Computed values

## TmMg2 Laves phase
DFT (r2SCAN) results
R(450 nm): 58 %
R(550 nm): 47 %
R(633 nm): 52 %
R(650 nm): 56 %

## Y3MgPd12 (space group P4/mmm)
DFT (r2SCAN) results
R(450 nm): 57 %
R(550 nm): 51 %
R(633 nm): 44 %
R(650 nm): 43 %